{"formula": "Ca2ZnSnO5", "sg": "Cmc21", "xc": "r²SCAN + SOC", "bandgap (r2SCAN, SOC included) [eV]": 2.60}
{"formula": "K2AcScTe4", "sg": "P2/m", "xc": "r²SCAN + SOC", "bandgap (r2SCAN, SOC included) [eV]": 1.21}
{"formula": "CsThS3", "sg": "C2/m", "xc": "r²SCAN + SOC", "bandgap (r2SCAN, SOC included) [eV]": 1.91}
{"formula": "CaBi6O4(PO4)4", "sg": "P-1", "xc": "r²SCAN + SOC", "bandgap (r2SCAN, SOC included) [eV]": 3.61}
{"formula": "Li2TlAlTe4", "sg": "I-4", "xc": "r²SCAN + SOC", "bandgap (r2SCAN, SOC included) [eV]": 1.03}
{"formula": "Ra2LaPaO6", "sg": "Fm-3m", "xc": "r²SCAN + SOC", "bandgap (r2SCAN, SOC included) [eV]": 3.38}
{"formula": "LiBiHfS4", "sg": "Imma", "xc": "r²SCAN + SOC", "bandgap (r2SCAN, SOC included) [eV]": 1.36}
{"formula": "MoTe4Br", "sg": "P-1", "xc": "r²SCAN + SOC", "bandgap (r2SCAN, SOC included) [eV]": 0.93}
{"formula": "Cs2Ge3Cl8", "sg": "C2/m", "xc": "r²SCAN + SOC", "bandgap (r2SCAN, SOC included) [eV]": 3.06}
{"formula": "NaCa2TcN4", "sg": "Pmn21", "xc": "r²SCAN + SOC", "bandgap (r2SCAN, SOC included) [eV]": 2.48}
{"formula": "LaInTe2", "sg": "R-3m", "xc": "r²SCAN + SOC", "bandgap (r2SCAN, SOC included) [eV]": 0.48}
{"formula": "C18H26Lu2N2O20", "sg": "P-1", "xc": "r²SCAN + SOC", "bandgap (r2SCAN, SOC included) [eV]": 3.68}
{"formula": "alpha-Mg2P2O7", "sg": "P21/c", "xc": "r²SCAN + SOC", "bandgap (r2SCAN, SOC included) [eV]": 6.12}
{"formula": "ordered RbTe0.5S0.5", "sg": "Pnma", "xc": "r²SCAN + SOC", "bandgap (r2SCAN, SOC included) [eV]": 2.11}
{"formula": "PH4I", "sg": "P4/nmm", "xc": "r²SCAN + SOC", "bandgap (r2SCAN, SOC included) [eV]": 3.95}
{"formula": "C3H10ClN3S", "sg": "P-1", "xc": "r²SCAN + SOC", "bandgap (r2SCAN, SOC included) [eV]": 5.03}